DFT results

GGA-PBEsol run on intermetallic TaPt9Ga2 (P4/mmm) finished: D(E) averaged from about 0.4 eV below to about 0.4 eV above EF = 0.409 states/eV per atom
r2SCAN with HSE06 band edges run on Ru2B3/Ga2AsP(110) contact (remark: this method failed its lab check) finished: Schottky barrier to the conduction band = 0.83 eV, Schottky barrier to the valence band = 0.98 eV